Simulation summary

Crystal, Space group, Functional, Result
PbSrNa₂Cl₆, R3, PBEsol, "unit cell volume (hexagonal axes, 30 atoms) 844.6 Å³"
InPtNa₂, F-43m, r²SCAN, unit-cell volume (16 atoms) 313.3 Å³; volume per atom 19.58 Å³
rhombohedral FeBiO₃, -, r²SCAN+rVV10, "unit cell volume (hexagonal axes, 30 atoms) 367.5 Å³; volume per atom 12.25 Å³"
ZnHgCdTe₃, P3m1, Stillinger-Weber (force field), cell volume 191.1 Å³; number of atoms in the cell 6
CuAg, P6₃/mmc, SCAN, unit cell volume (Z = 2) 64.97 Å³
Ti2VC2, Fddd, r²SCAN, cell volume 913.6 Å³; number of formula units Z 16
rutile-type FeF₂, -, SevenNet-0 (machine-learned potential), volume of the unit cell 76.72 Å³; number of atoms in the cell 6
Pd₂Gd₂Ge, Fdd2, PBE+U, volume of the conventional unit cell 856.8 Å³; number of atoms in the cell 40